| Compound | Space group | Theory | Re(ε) at 633 nm | Im(ε) at 633 nm |
|---|---|---|---|---|
| TlTh | Pbcm | DFT-r2SCAN | -6.4 | 26 |